Simulation summary

Ra$_2$LaBiO$_6$ [R-3]
functional: DFT (r2SCAN)
formation energy: -2.55 eV per atom

Ti$_4$TaRu [C2/m]
functional: hybrid DFT (HSE06)
remark: doubtful: it includes the strain energy of another functional's geometry
formation energy: -0.30 eV per atom

Cd$_2$PdCl$_8$ [C2/m]
functional: r²SCAN+rVV10
formation energy: -0.97 eV per atom

YCuTe2 [P3m1]
functional: r²SCAN+rVV10
formation energy: -1.05 eV per atom